crystal  space group  theory  remark  result
AuPd  No. 164  PET-OMAD-S (machine-learned potential)  -  cell volume V 63.12 Å³; number of atoms in the cell 4; volume per atom 15.78 Å³
Sn2Ca3O7  No. 36  r2SCAN  -  cell volume V (Z = 4) 625.4 Å³; volume per atom 13.03 Å³
SnMnMg  No. 129  HSE06  -  cell volume V (6 atoms) 132.5 Å³
CoMnP4  No. 10  PBEsol  -  cell volume V 75.06 Å³; number of atoms in the cell 6; volume per atom 12.51 Å³
CrHg3  I4/mmm  HSE06  not the ground state  cell volume V (Z = 2) 173.1 Å³
YGe2  No. 191  HSE06  -  cell volume V 64.64 Å³; number of formula units Z 1
Sr2N  No. 166  PET-OMat-S (machine-learned potential)  -  cell volume V (hexagonal axes, Z = 3) 271.9 Å³
SnCr2V  No. 225  LDA  doubtful  cell volume V 219.2 Å³; number of atoms in the cell 16